When Y2Ni3Zn [Fmmm] is calculated with r²SCAN, the mean Bader basin volume (Y) is 15.4 Å³, the mean Bader basin volume (Ni) is 19.0 Å³ and the mean Bader basin volume (Zn) is 18.4 Å³.
When C6H6CdCl2N4 [P21/c] is calculated with r2SCAN+rVV10, the mean Bader basin volume (Cd) is 15.9 Å³, the mean Bader basin volume (C) is 9.2 Å³, the mean Bader basin volume (N) is 13.8 Å³, the mean Bader basin volume (H) is 5.4 Å³ and the mean Bader basin volume (Cl) is 32.3 Å³.
When ScHf2B6 [P6/mmm] is calculated with r²SCAN, the mean Bader basin volume (Sc) is 9.0 Å³, the mean Bader basin volume (Hf) is 11.7 Å³ and the mean Bader basin volume (B) is 9.5 Å³.
We ran r2SCAN+U on layered LiCrO2 [R-3m] and found that its mean Bader basin volume (Li) is 2.9 Å³, its mean Bader basin volume (Cr) is 7.5 Å³ and its mean Bader basin volume (O) is 12.3 Å³.
We ran r2SCAN+rVV10 on MgCd7Te8 [F-43m] and found that its mean Bader basin volume (Mg) is 7.7 Å³, its mean Bader basin volume (Cd) is 24.5 Å³ and its mean Bader basin volume (Te) is 46.4 Å³.
We ran r²SCAN on Zr4SiC2S [P-6m2] and found that its mean Bader basin volume (Zr) is 13.0 Å³, its mean Bader basin volume (Si) is 24.4 Å³, its mean Bader basin volume (C) is 14.8 Å³ and its mean Bader basin volume (S) is 20.9 Å³.
We ran r2SCAN+rVV10 on CsRb2InP2 [Ibam] and found that its mean Bader basin volume (Cs) is 38.1 Å³, its mean Bader basin volume (Rb) is 32.6 Å³, its mean Bader basin volume (In) is 21.0 Å³ and its mean Bader basin volume (P) is 42.5 Å³.
We ran r²SCAN on Ag2CdGeO4 [I-4] and found that its mean Bader basin volume (Ag) is 18.3 Å³, its mean Bader basin volume (Cd) is 15.3 Å³, its mean Bader basin volume (Ge) is 7.7 Å³ and its mean Bader basin volume (O) is 13.0 Å³.
We ran r²SCAN on Ba7Ir12B12 [R-3m] and found that its mean Bader basin volume (Ba) is 27.7 Å³, its mean Bader basin volume (Ir) is 21.4 Å³ and its mean Bader basin volume (B) is 9.1 Å³.
We ran r²SCAN on Na3ZrF8 [Cmcm] and found that its mean Bader basin volume (Na) is 8.6 Å³, its mean Bader basin volume (Zr) is 9.8 Å³ and its mean Bader basin volume (F) is 17.6 Å³.
We ran r²SCAN on Fr2S2O7 [P-1] and found that its mean Bader basin volume (Fr) is 41.0 Å³, its mean Bader basin volume (S) is 4.0 Å³ and its mean Bader basin volume (O) is 17.9 Å³.
When Ba2AgGa4Al3 [P-4m2] is calculated with r²SCAN, the mean Bader basin volume (Ba) is 26.3 Å³, the mean Bader basin volume (Ag) is 23.5 Å³, the mean Bader basin volume (Ga) is 25.9 Å³ and the mean Bader basin volume (Al) is 16.3 Å³.
We ran r²SCAN on Ca(AsF3)(AsF6)2 [P212121] and found that its mean Bader basin volume (Ca) is 11.6 Å³, its mean Bader basin volume (As) is 9.0 Å³ and its mean Bader basin volume (F) is 14.9 Å³.
When Sr3Ag2In [P4/mmm] is calculated with r²SCAN, the mean Bader basin volume (Sr) is 21.6 Å³, the mean Bader basin volume (Ag) is 37.9 Å³ and the mean Bader basin volume (In) is 44.4 Å³.
When Ba6Au5Sb [Immm] is calculated with r²SCAN, the mean Bader basin volume (Ba) is 27.8 Å³, the mean Bader basin volume (Au) is 37.0 Å³ and the mean Bader basin volume (Sb) is 44.1 Å³.
We ran r²SCAN on IrPd3Ge2 [Ibam] and found that its mean Bader basin volume (Ir) is 17.1 Å³, its mean Bader basin volume (Pd) is 16.9 Å³ and its mean Bader basin volume (Ge) is 13.1 Å³.
When FeSeCl7 [P1] is calculated with r2SCAN+U+rVV10, the mean Bader basin volume (Fe) is 11.3 Å³, the mean Bader basin volume (Se) is 14.8 Å³ and the mean Bader basin volume (Cl) is 30.4 Å³.
We ran r²SCAN on NbGaSb [P4/nmm] and found that its mean Bader basin volume (Nb) is 15.9 Å³, its mean Bader basin volume (Ga) is 17.4 Å³ and its mean Bader basin volume (Sb) is 24.6 Å³.
When MgPd6Pt2 [P42/mnm] is calculated with r²SCAN, the mean Bader basin volume (Mg) is 5.1 Å³, the mean Bader basin volume (Pd) is 15.5 Å³ and the mean Bader basin volume (Pt) is 18.4 Å³.
When GdBiCu2O2S2 [P4mm] is calculated with r²SCAN, the mean Bader basin volume (Gd) is 15.0 Å³, the mean Bader basin volume (Bi) is 18.4 Å³, the mean Bader basin volume (Cu) is 12.2 Å³, the mean Bader basin volume (O) is 12.1 Å³ and the mean Bader basin volume (S) is 21.9 Å³.
We ran r²SCAN on Ba2Au3GaGe4 [P-4m2] and found that its mean Bader basin volume (Ba) is 25.2 Å³, its mean Bader basin volume (Au) is 25.5 Å³, its mean Bader basin volume (Ga) is 19.1 Å³ and its mean Bader basin volume (Ge) is 20.2 Å³.
When Sr3CaMn2Ti2O12 [Cmm2] is calculated with r2SCAN+U, the mean Bader basin volume (Sr) is 15.0 Å³, the mean Bader basin volume (Ca) is 12.0 Å³, the mean Bader basin volume (Mn) is 6.5 Å³, the mean Bader basin volume (Ti) is 6.5 Å³ and the mean Bader basin volume (O) is 12.0 Å³.
We ran r²SCAN on La11Pd4Ag9 [Cmmm] and found that its mean Bader basin volume (La) is 24.0 Å³, its mean Bader basin volume (Pd) is 24.8 Å³ and its mean Bader basin volume (Ag) is 29.0 Å³.
We ran r²SCAN on La2PdPt [R-3m] and found that its mean Bader basin volume (La) is 22.5 Å³, its mean Bader basin volume (Pd) is 31.3 Å³ and its mean Bader basin volume (Pt) is 32.5 Å³.
We ran r²SCAN on Hf3NbFe2 [P4/mmm] and found that its mean Bader basin volume (Hf) is 15.1 Å³, its mean Bader basin volume (Nb) is 22.2 Å³ and its mean Bader basin volume (Fe) is 17.5 Å³.
When BaSr3Np2N6 [C2/m] is calculated with r²SCAN, the mean Bader basin volume (Ba) is 24.0 Å³, the mean Bader basin volume (Sr) is 18.3 Å³, the mean Bader basin volume (Np) is 17.2 Å³ and the mean Bader basin volume (N) is 16.8 Å³.
When YPtGa [Pnma] is calculated with r²SCAN, the mean Bader basin volume (Y) is 14.9 Å³, the mean Bader basin volume (Pt) is 27.2 Å³ and the mean Bader basin volume (Ga) is 16.2 Å³.
When LaPdCu4 [P-6m2] is calculated with r²SCAN, the mean Bader basin volume (La) is 20.9 Å³, the mean Bader basin volume (Pd) is 18.2 Å³ and the mean Bader basin volume (Cu) is 14.4 Å³.
When SrMnF4 [Cmc21] is calculated with r2SCAN+U, the mean Bader basin volume (Sr) is 17.2 Å³, the mean Bader basin volume (Mn) is 10.2 Å³ and the mean Bader basin volume (F) is 15.1 Å³.
We ran r2SCAN+rVV10 on KZr2Te6 [Amm2] and found that its mean Bader basin volume (K) is 22.0 Å³, its mean Bader basin volume (Zr) is 15.2 Å³ and its mean Bader basin volume (Te) is 37.4 Å³.
We ran r²SCAN on ZrHg [P4/mmm] and found that its mean Bader basin volume (Zr) is 16.7 Å³ and its mean Bader basin volume (Hg) is 25.9 Å³.
We ran r2SCAN+rVV10 on MnPd3Te8 [C2/m] and found that its mean Bader basin volume (Mn) is 12.7 Å³, its mean Bader basin volume (Pd) is 18.2 Å³ and its mean Bader basin volume (Te) is 29.0 Å³.